Ca2YMoO6 (P21/c) by r2SCAN+U → principal component of the electric field gradient at the molybdenum site 7.30 ×10²¹ V/m², Mo quadrupolar asymmetry parameter ηQ 0.29, absolute value of eQV_zz/h at the molybdenum nucleus 3.88 MHz, highest nuclear quadrupole resonance frequency of molybdenum 1.15 MHz
MgIn2SnAs4 (I-42m, tetragonal), vanadium atom occupying a Sn lattice site, in the growth regime where the defect forms most readily by r2SCAN+rVV10 with HSE06 band edges → formation energy with the Fermi level at midgap 1.68 eV
BaNb2O6(010) (Pmma, orthorhombic), terminated by half a plane of BaO2, with Nb2O4 beneath, from the bulk band edges by r2SCAN → surface EA 3.31 eV
alpha-CaF2, (V_F–Na_Ca) defect complex by r2SCAN → lowest calculated energy vs. the NN pair (charge 0, separation 4.51 Å) 0.20 eV
Y4PdAu2Zn (R-3m), +1% uniaxial strain along [11-20] by HISS → computed VBM–CBM gap 0.00 eV
Yb2CuOsO6 (C2/m, monoclinic) by HSE06 → computed smallest direct band-gap energy Eg,dir 0.69 eV
Hf2Fe2Al (Cmmm, orthorhombic) by r2SCAN → mass per unit volume 9.95 g/cc
Ba3SiO5(112)/cubic GeTe(110) stack by r2SCAN+rVV10 with HSE06 band edges → valence band discontinuity ΔEv (positive if higher in Ba3SiO5) -0.22 eV, conduction band discontinuity ΔEc (positive if higher in Ba3SiO5) 4.43 eV
Mg2PN3 (Cmc21), interstitial N by r2SCAN with HSE06 band edges → zero-phonon energy for electron capture at a centre of charge 0 2.95 eV, structural relaxation energy after a defect of charge 0 captures an electron 1.58 eV, emission peak energy for radiative electron capture in charge state 0 1.37 eV, emission bandwidth at 300 K for electron capture by a center of charge 0 0.86 eV
Hf2ZnAl3 (R-3m, rhombohedral) by r2SCAN → elastic constant C11 268 GPa, elastic constant C12 54.9 GPa, elastic constant C13 58.7 GPa, elastic constant C33 273 GPa, elastic constant C44 108 GPa, elastic constant C14 -8.0 GPa
NiGeTeO6 (P312, trigonal) by HSE06 → ν (strongest IR line, HSE06) 562 cm-1, band strength A of the most intense infrared absorption with the HSE06 hybrid functional 1975 km/mol per formula unit, HSE06 total integrated infrared absorption intensity per unit volume 60.71 km/mol per Å³, fraction of the total IR intensity in the strongest line (HSE06) 34 %, highest Γ-point phonon frequency without LO–TO splitting (HSE06) 735 cm-1
Mn2CoZn (F-43m, cubic) by r2SCAN (remark: not the ground state) → unit cell dimension a 5.912 Å, mass per unit volume 7.528 g/cc, nearest-neighbor distance averaged over all atoms 2.560 Å
Cu6SnWSe8 (F-43m), Cu vacancy by r2SCAN with HSE06 band edges → (0/-1) level relative to the valence band maximum 0.14 eV, (0/-1) level's depth below the conduction band minimum 0.91 eV
CaAsH (P21/m) by r2SCAN → formation energy per atom -0.83 eV/atom
LaTiSbO6 (P312, trigonal) by r2SCAN (remark: signs depend on the cell's orientation) → electrooptic constant r22 -2.89 pm/V, electrooptic constant r41 -1.88 pm/V
RbFeS2 (C2/c, monoclinic), temperature: 600 K by r2SCAN+rVV10 → intragranular κ_lat along the a axis (grain size 100 nm) 0.69 W/(m·K), lattice thermal conductivity along the b axis within a single 100 nm grain 0.41 W/(m·K), lattice thermal conductivity along the c axis within a single 100 nm grain 1.9 W/(m·K)
Y3Au2Ge4 (C2/m) by r2SCAN → average interband ε₂ between 800 and 2500 nm 28
Ni3V2O8 (Cmce) by PBE+D3 (remark: D3 may have made this false; in its own antiferromagnetic order) → net magnetization 0.00 μB/atom
LaCr3Sn (Pmma, orthorhombic) by r2SCAN → net magnetization 0.00 μB/atom
Cu2TeS (P-4m2) by r2SCAN → number of electrons in occupied 3p states per S atom 4.9, occupied S 3p band center relative to the Fermi level -3.58 eV
MnVF4 (Cmmm, orthorhombic) by r2SCAN+U → Curie temperature (Tc) 28 K, TMF 37 K, paramagnetic Curie temperature θp -25 K, magnon bandwidth 6.0 meV, spin-wave stiffness 43 meV Å², exchange stiffness A 0.44 pJ/m
BaNi2Si2 (I4/mmm) by r2SCAN → Ba 5d partial density of states at the Fermi level per eV per Ba atom 0.31, Ni 3d partial density of states at the Fermi level per eV per Ni atom 0.46, Si 3p partial density of states at the Fermi level per eV per Si atom 0.42
BaCu (P63/mmc) by r2SCAN+rVV10 → mean atomic volume 34.8 A^3/atom
NbWIr6 (P-6m2) by r2SCAN → elastic constant C11 645 GPa, elastic constant C12 205 GPa, elastic constant C13 210 GPa, elastic constant C33 702 GPa, elastic constant C44 180 GPa